Simulation summary

According to r2SCAN, Ba2Ag8Se7 (space group Pmn21) has a Bader volume averaged over Ag sites of 20.5 Å^3, a Bader volume averaged over Ba sites of 27.0 Å^3 and a Bader volume averaged over Se sites of 28.9 Å^3.